{"formula": "RbScS₂", "sg": "R3̄m, rhombohedral", "case": "temperature: 300, mass of: Rb, mass: 23.0", "xc": "Boltzmann equation in r2SCAN, with Rb's mass set to 23", "wave-like tunneling fraction of the lattice thermal conductivity at 300 K from the Boltzmann transport equation in r2SCAN with the mass of one element altered [%]": 2, "Γ_4ph/Γ_total of heat-carrying phonons at 300 K (r2SCAN, BTE, mass of one element changed) [%]": 11, "Λ50 at 300 K (phonon BTE, r2SCAN, mass of one element changed) [nm]": 13.3}